Simulation summary

SevenNet-l3i5 (machine-learned potential) gives triclinic Al$_{7}$P$_{4}$Sb$_{2}$As (P1, triclinic) a volume of 23.7 Å³ per atom.